Calculated properties

| compound | symmetry | theory | states at the Fermi level [per eV per atom] |
|---|---|---|---|
| Ca4Mg3Ag | P4/mmm | r2SCAN | 0.79 |
| Nb2Fe3Ge | R-3m | r2SCAN | 1.02 |
| MoNi3Pt3 | P63/m | r2SCAN | 0.72 |
| Ag6SbBr12 | R-3 | r²SCAN+rVV10 | 0.36 |
| Ca2Pt3Zn | R-3m | r2SCAN | 0.29 |
| Na2MnTe3 | C2/m | r²SCAN+rVV10 | 0.21 |
| LaNiAs | I41md | r2SCAN | 0.51 |
| Hf2Ta3Ge4 | P21/c | r2SCAN | 0.32 |
| Hf2ZrNi2 | P4/mbm | r2SCAN | 0.88 |
| BaPb | Cmcm | r2SCAN | 0.28 |
| NiCuAu2 | Cmmm | r2SCAN | 0.32 |
| AuSnAs2 | C2/m | r2SCAN | 0.28 |
| AcC2 | I4/mmm | r2SCAN | 0.32 |
| Ba2MgPd4Sb3 | P-4m2 | r2SCAN | 0.48 |
| Ag4Co2F9 | C2/c | r²SCAN+U | 0.41 |
| Ti3CS3 | P21/m | r2SCAN | 0.27 |
| V3WFe2 | Cmmm | r2SCAN | 0.73 |
| Fr5Sb2Br12 | C2/m | r²SCAN+rVV10 | 0.34 |
| Y2NiGa3 | P3m1 | r2SCAN | 0.37 |
| Mn2Rh5CuB2 | P4/mbm | r2SCAN | 0.41 |
| Y2CoAl | P4/mmm | r2SCAN | 0.38 |
| TiMnSn | P63/mmc | r2SCAN | 0.59 |
| Pd2Ag6Au3 | P-1 | r2SCAN | 0.28 |
| SrAl3 | P63/mmc | r2SCAN | 0.42 |